{"formula": "Gd3ScTa12O36", "sg": "Cm", "xc": "r2SCAN", "cell volume (Z = 2) [Å³]": 1285}